{"compound": "orthorhombic Sc2SbSe", "space_group": "Pmmn, no. 59", "method": "r2SCAN+rVV10", "magnetic moment [μB/formula unit]": 0.00}
{"compound": "KPd2InGe", "space_group": "P4/nmm", "method": "r2SCAN+rVV10", "net moment m per formula unit [μ_B]": 0.00}
{"compound": "orthorhombic KSCN", "method": "DFT-r2SCAN", "magnetic moment [μB/formula unit]": 0.00}
{"compound": "monoclinic LiCdNp2O8", "space_group": "C2/m, no. 12", "method": "DFT-r2SCAN", "magnetic moment per formula unit [μB]": 1.00}
{"compound": "PtO2(O2)", "space_group": "C2/m", "method": "r2SCAN+rVV10", "magnetic moment [μB/formula unit]": 0.00}
{"compound": "trigonal LiB32N32", "space_group": "P-3m1, no. 164", "method": "r2SCAN+rVV10", "remark": "the magnetic order is undecided", "net magnetic moment [μB/formula unit]": 1.00}
{"compound": "MgSiTe5", "space_group": "I-4", "method": "r2SCAN+rVV10", "net magnetic moment [μB/formula unit]": 0.00}
{"compound": "tetragonal MnPd4", "space_group": "I4/m, no. 87", "method": "HLE17", "remark": "not the ground state", "magnetic moment per formula unit [μB]": 5.08}
{"compound": "Ra2MoO4", "space_group": "Pnma", "method": "r2SCAN+U", "total spin moment [μB per formula unit]": 0.00}
{"compound": "rhombohedral GeAs2O7", "space_group": "R-3c, no. 167", "method": "r2SCAN+rVV10", "magnetic moment per formula unit [μB]": 0.00}
{"compound": "orthorhombic MgCd2Se2S", "space_group": "Cmc21, no. 36", "method": "DFT-r2SCAN", "magnetic moment [μB per formula unit]": 0.00}
{"compound": "monoclinic CuC2N2S2", "space_group": "C2/m, no. 12", "method": "DFT-r2SCAN", "remark": "another spin order may be lower", "magnetic moment [μB/formula unit]": 1.00}
{"compound": "monoclinic Li2NiTiO4", "space_group": "P2/m, no. 10", "method": "r2SCAN+U", "magnetic moment [μB/formula unit]": 0.00}
{"compound": "monoclinic Fe2Pd8Zn", "space_group": "C2/m, no. 12", "method": "DFT-r2SCAN", "total spin moment per formula unit [μB]": 8.57}
{"compound": "orthorhombic ScTa3N6", "space_group": "Pmn21, no. 31", "method": "DFT-r2SCAN", "total spin moment [μB/formula unit]": 0.00}
{"compound": "monoclinic Ga2Se5", "space_group": "C2, no. 5", "method": "r2SCAN+rVV10", "magnetic moment [μB per formula unit]": 0.00}
{"compound": "FeNi3", "space_group": "I4/mmm", "method": "r2SCAN-L", "magnetic moment [μB per formula unit]": 4.83}
{"compound": "CrC", "space_group": "I41/amd", "method": "TASK", "remark": "doubtful: the cell's symmetry or starting geometry may have kept it from a lower structure; another spin order may be lower", "magnetic moment [μB/formula unit]": 1.65}
{"compound": "tetragonal CrNi5Rh2", "space_group": "I4/mmm, no. 139", "method": "DFT-r2SCAN", "total magnetic moment [μB per formula unit]": 0.44}
{"compound": "tetragonal SnWO3", "space_group": "P4/nmm, no. 129", "method": "r2SCAN+rVV10", "remark": "the magnetic order is undecided", "magnetic moment [μB per formula unit]": 0.26}
{"compound": "cubic RuPtBe2", "space_group": "Fm-3m, no. 225", "method": "DFT-r2SCAN", "total spin moment per formula unit [μB]": 0.00}
{"compound": "cubic Cu2MoO4", "space_group": "I-43d, no. 220", "method": "r2SCAN+U", "net magnetic moment [μB/formula unit]": 0.00}
{"compound": "Ti2Rh5Cu2Al5", "space_group": "P4mm", "method": "DFT-PBEsol", "net moment m per formula unit [μ_B]": 0.15}
{"compound": "hexagonal FeMnGe", "space_group": "P63/mmc, no. 194", "method": "DFT-PBE", "remark": "other calculations of this phase find no net moment", "magnetic moment per formula unit [μB]": 4.46}
{"compound": "rhombohedral Zr2VFe3", "space_group": "R-3m, no. 166", "method": "optB88-vdW+SOC", "remark": "doubtful", "net moment per formula unit [μB]": 2.91}
{"compound": "T′-Nd2CuO4", "space_group": "I4/mmm", "method": "r2SCANh", "remark": "in its own antiferromagnetic order; 4f moments left out", "total magnetic moment [μB/formula unit]": 0.00}
{"compound": "triclinic BeV2O6", "space_group": "P-1, no. 2", "method": "DFT-r2SCAN", "total magnetic moment [μB per formula unit]": 0.00}
{"compound": "monoclinic GeH4", "space_group": "C2/c, no. 15", "method": "r2SCAN+rVV10", "total magnetic moment [μB per formula unit]": 0.00}
{"compound": "triclinic KAg2CuCl6", "space_group": "P1, no. 1", "method": "r2SCAN+rVV10", "magnetic moment [μB/formula unit]": 0.92}
{"compound": "hexagonal MnSb", "method": "RPBE", "total magnetic moment [μB per formula unit]": 3.18}
{"compound": "hexagonal NaSrBrCl2", "space_group": "P63mc, no. 186", "method": "DFT-r2SCAN", "total magnetic moment [μB/formula unit]": 0.00}
{"compound": "cubic RhZnAl2", "space_group": "Fm-3m, no. 225", "method": "DFT-r2SCAN", "net magnetic moment [μB per formula unit]": 0.00}